Computed values

WC predicts that calcium hydride iodide (#194) has a unit cell volume (6 atoms) of 128.9 Å³ and a volume per atom of 21.48 Å³.
r2SCAN predicts that Hf2SrN3 (#71) has a volume of the conventional unit cell of 175.4 Å³, a number of atoms in the cell of 12 and a volume per atom of 14.62 Å³.
PBE predicts that Ta3B4C (#166) has a cell volume (hexagonal axes) of 232.8 Å³, a number of atoms in the cell of 24 and a volume per atom of 9.700 Å³.
PET-OMat-S (machine-learned potential) predicts that YSc4N5 (#12) has a cell volume of 243.8 Å³, a number of formula units Z of 2 and a volume per atom of 12.19 Å³.